Computed values

Formula & Symmetry & Theory & Total spin moment [μB/formula unit] \\
\hline
CaCeNb$_{2}$O$_{8}$ & C2 & r2SCAN & 0.00 \\
NiMo$_{2}$O$_{6}$ & P4$_{2}$/mnm & HSE06 & 0.00 \\